First-principles data

Q: What does r²SCAN+rVV10 give for RbNaBe<sub>2</sub>F<sub>6</sub> (rubidium sodium beryllium fluoride) in P1?
A: The cell volume (10 atoms) is 137.3 Å³.

Q: What does HSE06+D3 give for ICl<sub>3</sub> in P-1?
A: The volume of the unit cell is 268.4 Å³, the number of formula units Z is 2 and the volume per atom is 33.55 Å³.

Q: What does B3LYP give for C15 LaRh<sub>2</sub>?
A: The conventional cell volume (Z = 8) is 467.3 Å³.

Q: What does r²SCAN+U give for Ba2Co6Pt3O14 in R-3m?
A: The cell volume (hexagonal axes, Z = 3) is 934.5 Å³.

Q: What does r²SCAN give for intermetallic V<sub>2</sub>Mo<sub>6</sub>Al in C2/m?
A: The unit cell volume (18 atoms) is 269.8 Å³ and the volume per atom is 14.99 Å³.

Task: estimate the LDA result for AlBN<sub>2</sub> in P-6m2.
Answer: unit cell volume 47.75 Å³, number of atoms in the cell 4 and volume per atom 11.94 Å³

Q: What does r²SCAN+D3(BJ) give for In<sub>2</sub>PSb in Cm?
A: The unit cell volume is 475.1 Å³ and the number of formula units Z is 4.

Task: estimate the r²SCAN result for intermetallic LaIrIn<sub>5</sub> in P4/mmm.
Answer: unit cell volume 169.5 Å³ and number of atoms in the cell 7

Task: estimate the HSE06 result for Tb<sub>2</sub>Pd<sub>2</sub>O<sub>7</sub> (terbium palladium oxide) in Fd-3m.
Answer: unit cell volume (Z = 8) 1038 Å³

Task: estimate the HSE06 result for Ba<sub>2</sub>HfSnO<sub>6</sub> (barium hafnium tin oxide) in P4/mmm.
Answer: cell volume (10 atoms) 142.6 Å³ and volume per atom 14.26 Å³

Task: estimate the r²SCAN result for Rb3TlCr2O8 in P-3m1.
Answer: conventional cell volume 265.6 Å³ and number of atoms in the cell 14

Q: What does SevenNet-l3i5 (machine-learned potential) give for GaAlN<sub>2</sub> (gallium aluminum nitride) in Pmn2<sub>1</sub>?
A: The cell volume is 89.35 Å³ and the number of formula units Z is 2.